Calculated properties

PtS₂ (P6₃mc, hexagonal), -0.8% (0001) biaxial strain / LDA / calculated VBM–CBM gap 0.64 eV [expt.: unstrained PtS2 (P-3m1): band gap 0.95 eV (layer-type structure)]
ScY₂Li₃Te₆ (C2/m, monoclinic) / HSE06 / calculated VBM–CBM gap 1.48 eV
ReK₂RbO₄ (I4̄, tetragonal), at a pressure of 10 GPa / HISS / calculated VBM–CBM gap 4.49 eV
OsK₂Rb₂O₄ (C2/m, monoclinic) / HSE06 / calculated VBM–CBM gap 2.11 eV
AgV2F11 (I4/mcm) / HSE06 / calculated VBM–CBM gap 2.82 eV
In₄Au₃AgO₈ (Imm2, orthorhombic) / mBJ / calculated VBM–CBM gap 0.74 eV
Zn2SeS (Pna21) / HSE06 / calculated VBM–CBM gap 2.83 eV
Sn₃PtRu₂Mg₃ (P6̄2m, hexagonal) / HSE06 / calculated VBM–CBM gap 0.00 eV